compound; symmetry; theory; result
monoclinic FeNiPd; No. 12; DFT-r2SCAN; "electric field gradient Vzz at Pd -2.44 ×10²¹ V/m²; Pd-site field-gradient asymmetry parameter 0.92; magnitude of the Pd quadrupole coupling constant 38.9 MHz; highest NQR transition frequency for Pd 10.4 MHz"
Y4Co3Cu; Pmm2; DFT-r2SCAN; "electric field gradient Vzz at Cu 2.64 ×10²¹ V/m²; Cu-site field-gradient asymmetry parameter 0.28; magnitude of the Cu quadrupole coupling constant 14.1 MHz; highest NQR transition frequency for Cu 7.12 MHz"
tetragonal ScRh₂Ge₂; No. 139; DFT-r2SCAN; "electric field gradient Vzz at Sc -1.16 ×10²¹ V/m²; Sc-site field-gradient asymmetry parameter 0.00; magnitude of the Sc quadrupole coupling constant 6.14 MHz; highest NQR transition frequency for Sc 1.32 MHz; electric field gradient Vzz at Rh 0.15 ×10²¹ V/m²; Rh-site field-gradient asymmetry parameter 0.00"
rhombohedral Ca₃Ag₂InAl₆; No. 166; DFT-r2SCAN; "electric field gradient Vzz at Ag -4.74 ×10²¹ V/m²; Ag-site field-gradient asymmetry parameter 0.00; electric field gradient Vzz at In 2.83 ×10²¹ V/m²; In-site field-gradient asymmetry parameter 0.00; magnitude of the In quadrupole coupling constant 52.7 MHz; highest NQR transition frequency for In 8.79 MHz"
hexagonal BaPt₄Al₆; No. 187; DFT-r2SCAN; "electric field gradient Vzz at Ba -8.15 ×10²¹ V/m²; Ba-site field-gradient asymmetry parameter 0.00; magnitude of the Ba quadrupole coupling constant 46.5 MHz; highest NQR transition frequency for Ba 23.3 MHz"
Sr5LaAg6; Immm; DFT-r2SCAN; "electric field gradient Vzz at La -1.69 ×10²¹ V/m²; La-site field-gradient asymmetry parameter 0.39; magnitude of the La quadrupole coupling constant 8.43 MHz; highest NQR transition frequency for La 1.78 MHz"
orthorhombic Au₅Zn₂Al; No. 55; DFT-r2SCAN; "electric field gradient Vzz at Zn 1.68 ×10²¹ V/m²; Zn-site field-gradient asymmetry parameter 0.30; magnitude of the Zn quadrupole coupling constant 4.95 MHz; highest NQR transition frequency for Zn 1.46 MHz; electric field gradient Vzz at Al 1.37 ×10²¹ V/m²; Al-site field-gradient asymmetry parameter 0.02"
monoclinic La₈MgN₅; No. 12; DFT-r2SCAN; "electric field gradient Vzz at Mg 0.80 ×10²¹ V/m²; Mg-site field-gradient asymmetry parameter 0.83; magnitude of the Mg quadrupole coupling constant 3.86 MHz; highest NQR transition frequency for Mg 1.05 MHz"